Computed values

DFT-r2SCAN run on Ta₂TeS₂ (space group P2₁/m) finished: total spin moment per formula unit = 0.00 μB
HSEsol run on spinel ZnGa2O4 (space group Fd-3m) finished: magnetic moment = 0.00 μB/formula unit
DFT-r2SCAN run on Mo₄GaAlB₄ (space group P2/c) finished: magnetic moment = 0.00 μB/formula unit
DFT-r2SCAN run on Heusler LuNi2Sn (space group Fm-3m) finished: magnetic moment = 0.00 μB per formula unit
r2SCAN+rVV10 run on Hg₅Pb (space group Pmmn) finished: magnetic moment = 0.00 μB per formula unit
DFT-r2SCAN run on perovskite rubidium manganese fluoride finished: total magnetic moment per formula unit = 0.00 μB
DFT-PBE run on Co₃Al₂Fe (space group P-3m1) finished: net magnetic moment = 5.00 μB/formula unit
MS-PBEl run on Fe₅Zn (space group Cmmm) finished: magnetic moment = 11.82 μB per formula unit
DFT-r2SCAN run on ScBeP (space group P6₃/mmc) finished: total magnetic moment per formula unit = 0.00 μB
DFT-r2SCAN run on CdNi₂Nb₂O₉ (space group Cmc2₁) (remark: another spin order may be lower) finished: total magnetic moment = 2.93 μB/formula unit
r2SCAN+rVV10 run on MgZnSi₂P₄ (space group P222₁) finished: total spin moment = 0.00 μB/formula unit
r2SCAN+rVV10 run on Sc₃C₂ (space group R-3m) finished: magnetic moment = 0.00 μB/formula unit
r2SCAN+D3(BJ) run on 2H-vanadium ditelluride (remark: other calculations of this phase find no net moment) finished: total spin moment per formula unit = 1.00 μB
r2SCAN+rVV10 run on Pt₂H (space group Cm) finished: magnetic moment = 0.00 μB per formula unit
r2SCAN+U run on CsNiInF₆ (space group Imma) finished: total spin moment per formula unit = 0.00 μB
DFT-PBEsol run on Y2PaRh2 (space group C2/c) finished: net magnetisation per formula unit = 0.00 μ_B
r2SCAN+rVV10 run on MgAl₃NOF₁₂ (space group Cm) finished: total spin moment per formula unit = 0.00 μB
r2SCAN+U run on Mn₈O₂₁ (space group P-1) finished: magnetic moment per formula unit = 0.00 μB
DFT-r2SCAN run on Mn2Au8In (space group C2/m) finished: total spin moment = 0.00 μB/formula unit
DFT-HSE06 run on In3VO6 (space group Ia-3) finished: total magnetic moment = 0.00 μB/formula unit
DFT-r2SCAN run on Au2Ta4N3 (space group P63/mmc) finished: magnetic moment per formula unit = 0.00 μB
HSEsol run on GaPSe₂S₂ (space group P222) finished: total magnetic moment = 0.00 μB/formula unit
BEEF-vdW run on TlAgSe₂ (space group P-31m) finished: total spin moment per formula unit = 0.00 μB
DFT (LDA) run on CoNi₂Al (space group R-3m) (remark: another spin order may be lower) finished: total magnetic moment = 2.01 μB per formula unit
DFT-PBEsol run on Sr₂CoGa₂O₆ (space group C2/m) (remark: another spin order may be lower) finished: total spin moment = 3.01 μB/formula unit
DFT-r2SCAN run on thulium oxyselenide (Tm₂O₂Se) (space group P-3m1) (remark: 4f moments left out) finished: net moment = 0.00 μB/formula unit
DFT-r2SCAN run on Ti4MoTe4 (space group I4/m) finished: magnetic moment per formula unit = 0.00 μB
r2SCAN+rVV10 run on MgMoF8 (space group P21212) finished: total magnetic moment per formula unit = 0.00 μB
DFT-PBEsol run on U₂Co₃Si (space group P6₃/mmc) finished: total spin moment = 0.27 μB/formula unit
r2SCAN+rVV10 run on Mg₂Cr₂S₅ (space group Pmm2) (remark: the magnetic order is undecided) finished: net magnetic moment = 6.00 μB per formula unit
HSE12s run on Co₈Ni (space group I4/mmm) (remark: doubtful: it relaxed to a cell whose proportions differ from the given one's by over 8%) finished: net moment = 18.00 μB/formula unit
DFT-r2SCAN run on La₃Mg₅Ag₂ (space group P4/mbm) finished: magnetic moment = 0.95 μB per formula unit